DFT results

[r²SCAN+SOC] Pd9Au2Ag intermetallic (space group P4/mmm), In_Au, 25% In substitution: N(E) within ~0.4 eV of EF = 0.972 states/eV per atom
[hybrid DFT (HSE06)] NaSr2O(PO4) (space group I4/mcm): calculated min. direct gap = 4.75 eV, calculated band gap in the presence of spin-orbit coupling = 4.75 eV
[r²SCAN with spin–orbit coupling] iron gold telluride (FeAuTe4) (space group C2/m): net spin magnetization = 0.20 T
[hybrid DFT (HSE06)] titanium tin oxide (TiSnO4) (space group Cm), Fe_Sn, site at 0.68 0 0.65, multiplicity 2, Wyckoff letter a: ε(−1/−2) − Ev = 3.01 eV, Ec − ε(−1/−2) = 0.66 eV
[GW (G₀W₀@HSE06)] Ca2SnGeS4 (space group P2/m), same cell size and shape as Ca2SnGeSe4: calculated energy band gap = 2.18 eV
[r²SCAN+U] barium nickel cobalt chloride (BaNiCo2Cl8) (space group P-3): Nv at 300 K = 6.7e+20 cm⁻³, separation of the two highest valence bands in the VBM spin channel = 0.00 eV, depth of the opposite-spin valence-band top below the VBM = 0.17 eV
[DFT (r2SCAN)] Ba2MgZn2 (space group C2/c): rigidity modulus = 7.4 GPa, modulus of elasticity in tension = 19.9 GPa, Poisson's ratio ν = 0.35, density = 4.38 g/cm³, bulk modulus B = 22.0 GPa, elastic anisotropy (universal index) = 0.63
[DFT (r2SCAN)] TiCrSn4 intermetallic (space group P6_222) (remark: with spin-orbit coupling): formation energy ΔEcp relative to the most competing phases = 81 meV atom⁻¹
[DFT (r2SCAN)] La4NiAu3 (space group Pmm2): ρλ figure of merit along the worst transport axis = 17.4 ×10⁻¹⁶ Ω m²
[DFT-LDA] PtNi7 (space group P-6m2): N(E) within ~0.2 eV of EF = 1.861 states/eV per atom, spin polarisation of the electronic states near the Fermi level = -76.81 %, G_Hill = 88.31 GPa, Young's modulus (Voigt–Reuss–Hill average) = 237.7 GPa, second-order elastic constant C11 = 402.6 GPa, second-order elastic constant C12 = 195.9 GPa
[r²SCAN+rVV10] ordered SrBr1.6Cl0.4 (space group P4/n): hole eff. mass (ab plane) = 8.7 mₑ, hole effective mass along c = 13 mₑ
[DFT (PBEsol)] Co3Zn2Pb intermetallic (space group P-3m1): E_form = 0.18 eV/atom
[r²SCAN+rVV10] Ba3Sn2As4 (space group C2/c): convex hull distance ΔE_hull = 22 meV atom⁻¹, cohesion energy = 3.87 eV/atom, density = 5.24 g/cm³, DFT+SOC formation energy = -1.000 eV/atom
[DFT (r2SCAN)] LaNiIO6 (space group P312): vibrational Helmholtz free energy at 50 K = 67 meV atom⁻¹, vibrational Helmholtz free energy at 100 K = 66 meV atom⁻¹, vibrational Helmholtz free energy at 200 K = 56 meV atom⁻¹, vibrational Helmholtz free energy at 298 K = 39 meV atom⁻¹, vibrational Helmholtz free energy at 600 K = -47 meV atom⁻¹, vibrational Helmholtz free energy at 1000 K = -218 meV atom⁻¹
[r²SCAN with HSE06 band edges] calcium silver oxide (CaAg2O4) (space group I4_1/a), V_Ca: number of singly occupied orbitals in the +2 charge state = 2, number of singly occupied orbitals in the +1 charge state = 1, number of singly occupied orbitals in the 0 charge state = 0.00, number of singly occupied orbitals in the -1 charge state = 1, number of singly occupied orbitals in the -2 charge state = 0.00
[r²SCAN with spin–orbit coupling] Tl3SCl (space group C2/m): spin-splitting energy ΔE (VB) = 0.00 meV, k-linear spin-splitting coefficient of the valence band = 0.00 eV Å, spin splitting ΔCB = 0.00 meV, conduction band spin splitting parameter αc = 0.00 eV Å
[r²SCAN+rVV10] barium copper scandium telluride (BaCuScTe3) (space group Cmcm): electron effective mass along a = 0.32 mₑ, effective mass of electrons along the crystallographic b axis = 0.99 mₑ, electron effective mass along the c axis = 1.1 mₑ
[DFT (r2SCAN)] Ti2Cu2Au intermetallic (space group P4/mbm): Ti 3d PDOS at EF (states/eV/Ti atom) = 1.79, Cu 3d PDOS at EF (states/eV/Cu atom) = 0.19, Au 5d PDOS at EF (states/eV/Au atom) = 0.17
[hybrid DFT (HSE06)] pyrochlore samarium stannate (remark: 4f levels left out): calculated min. direct gap = 4.51 eV
[DFT (r2SCAN)] BeZnSi2P4 (space group I-4): vibrational Helmholtz free energy at 50 K = 62 meV atom⁻¹, vibrational Helmholtz free energy at 100 K = 60 meV atom⁻¹, vibrational Helmholtz free energy at 200 K = 52 meV atom⁻¹, vibrational Helmholtz free energy at 298 K = 36 meV atom⁻¹, vibrational Helmholtz free energy at 600 K = -51 meV atom⁻¹, vibrational Helmholtz free energy at 1000 K = -223 meV atom⁻¹
[r²SCAN+rVV10] Cr2Se9 (space group C2/c): me* at 7° from [10−1] = 2.0 mₑ, effective mass of electrons along the crystallographic b axis = 4.7 mₑ, me* at 20° from [101] = 6.2 mₑ
[DFT (r2SCAN)] scandium zirconium nitride (ScZr23N32) (space group Pm): E_form = -1.78 eV/atom
[DFT (PBEsol)] AuAgZn2 intermetallic (space group Fm-3m): electron-phonon resistivity at 300 K = 6.5 μΩ cm
[r²SCAN+rVV10] barium arsenide (Ba3As) (space group R-3m): dNN(Ba–As) = 3.23 Å, shortest Ba–Ba distance = 4.42 Å